Computed values

Mg₂Zn₃S₄O (C2, #5) | MACE-MPA-0+D3(BJ) (machine-learned potential) | volume of the conventional unit cell (Z = 2): 368.7 Å³
Y₂Mn₂Te₅ (R-3m, #166) | r2SCAN+rVV10 | volume of the conventional unit cell (hexagonal axes, Z = 3): 880.5 Å³ | volume per atom: 32.61 Å³
Ga₇Al (P-6m2, #187) | r2SCAN | volume of the conventional unit cell: 140.7 Å³ | number of formula units Z: 1
YbHf₂N₂ (R-3m, #166) | r2SCAN | volume of the conventional unit cell (hexagonal axes): 450.3 Å³ | number of formula units Z: 6
MoPd₃Rh₅ (Imm2, #44) | PBEsol | volume of the conventional unit cell: 251.1 Å³ | number of formula units Z: 2 | volume per atom: 13.95 Å³
α-As₂Te₃ (C2/m, #12) | r2SCAN+D3(BJ) | volume of the conventional unit cell: 580.1 Å³ | number of formula units Z: 4 | volume per atom: 29.01 Å³
Sc₅PdZn₄ (P4/mmm, #123) | PET-OMAD-S (machine-learned potential) | volume of the conventional unit cell (Z = 1): 178.4 Å³
UVC₂ (Pnma, #62) | r2SCAN+rVV10 | volume of the conventional unit cell (16 atoms): 189.0 Å³
RbFe₃O₅ (R32, #155) | r2SCAN | volume of the conventional unit cell (hexagonal axes, Z = 6): 641.5 Å³ | volume per atom: 11.88 Å³
CrFe₃O₆ (R3, #146) | LDA | volume of the conventional unit cell (hexagonal axes): 272.8 Å³ | number of formula units Z: 3
K₄OBrI (I4mm, #107) | HSE06 | volume of the conventional unit cell (Z = 2): 474.2 Å³
TlAlSi₂As₄ (C2/m, #12) | r2SCAN+rVV10 | volume of the conventional unit cell: 833.0 Å³ | number of atoms in the cell: 32
BaAgO₂ (Cmcm, #63) | PBEsol | volume of the conventional unit cell (Z = 4): 280.2 Å³
ZnSc₂O₄ (Fd-3m, #227) | SevenNet-0 (machine-learned potential) | volume of the conventional unit cell (Z = 8): 687.6 Å³
Pd₃Ga (Pm-3m, #221) | r2SCAN-L | volume of the conventional unit cell (4 atoms): 59.86 Å³ | volume per atom: 14.96 Å³
rock-salt SiC | r2SCAN+D4 | volume of the conventional unit cell (8 atoms): 64.77 Å³
antiperovskite Sr₃SnO | PBEsol | volume of the conventional unit cell: 132.0 Å³ | number of formula units Z: 1
K2Li3F5 (Amm2) | r2SCAN | volume of the conventional unit cell: 260.8 Å³ | number of formula units Z: 2
MgZn₅Sc₃As₆ (R3, #146) | PBEsol | volume of the conventional unit cell (hexagonal axes): 844.2 Å³ | number of formula units Z: 3 | volume per atom: 18.76 Å³
AlBN₂ (Pmc2₁, #26) | r2SCAN | volume of the conventional unit cell (8 atoms): 64.34 Å³ | volume per atom: 8.043 Å³
Fe5Rh6Pt (Cmmm) | r2SCAN | volume of the conventional unit cell (24 atoms): 328.8 Å³ | volume per atom: 13.70 Å³
Cr2S15 (R3) | PBE | volume of the conventional unit cell (hexagonal axes): 1374 Å³ | number of atoms in the cell: 51
HfNb₉ (P4/mmm, #123) | GFN1-xTB (tight binding) | volume of the conventional unit cell: 198.5 Å³ | number of atoms in the cell: 10
Nb₅Mo (Cmmm, #65) | LDA | volume of the conventional unit cell (Z = 2): 200.8 Å³
Ac₂NTeI (C2/m, #12) | r2SCAN | volume of the conventional unit cell: 700.8 Å³ | number of atoms in the cell: 20
C15 Pt₂La | r2SCAN | volume of the conventional unit cell: 478.6 Å³ | number of atoms in the cell: 24
Sc₂MnFeO₆ (R3, #146) | PBE (remark: not the ground state) | volume of the conventional unit cell (hexagonal axes, 30 atoms): 325.9 Å³
MoGa₃₁Sn₇Sb₁₆Te₈Se (Cm, #8) | r2SCAN+rVV10 | volume of the conventional unit cell (Z = 2): 3706 Å³
K₅H₄F (Immm, #71) | PET-MAD-S 1.6+D3(BJ) (machine-learned potential) | volume of the conventional unit cell (20 atoms): 416.1 Å³ | volume per atom: 20.80 Å³
YTlO₃ (R32, #155) | AM05 | volume of the conventional unit cell (hexagonal axes, 30 atoms): 437.2 Å³
ScB₅N₆ (R32, #155) | PBE+D3(BJ) | volume of the conventional unit cell (hexagonal axes, Z = 3): 342.0 Å³
Mg₃N₂ (P6₃/mmc, #194) | PBEsol | volume of the conventional unit cell (10 atoms): 125.7 Å³